| Crystal | Space group | System | Theory | Remark | Result |
|---|---|---|---|---|---|
| serpentine Ni₃Ge₂O₅(OH)₄ | P31m | - | r2SCAN+U+rVV10 | - | band gap pressure coefficient -44.4 meV/GPa; calculated bandgap volume deformation potential αV 3.02 eV; calculated hydrostatic deformation potential of the lowest direct gap (dE/d ln V) 3.02 eV; log-log slope of magnetic moment versus volume -0.01; bulk modulus (K) 67.9 GPa |
| α-Na₂MgPb | - | - | DFT (r2SCAN) | - | Mg quadrupolar coupling magnitude 12.5 MHz; position of the highest-frequency peak in the magnesium NQR spectrum 3.76 MHz; EFG Vzz (Pb) 7.65 ×10²¹ V/m²; asymmetry parameter η of the Pb EFG tensor 0.00 |
| Al₄CO₄ | Cmc2₁ | Nb_{Al} (site 3 of 3), 12.5% Nb substitution | MS2 | doubtful: differences from other cells or methods may come from unequal k-meshes, smearings or other settings | maximum spin magnetic moment on a single atom 1.248 μB |
| CaRhGa₂ | Pnma | - | DFT (r2SCAN) | - | avg. Bader vol. (Ca) 13.8 Å³; avg. Bader vol. (Rh) 22.9 Å³; avg. Bader vol. (Ga) 19.1 Å³ |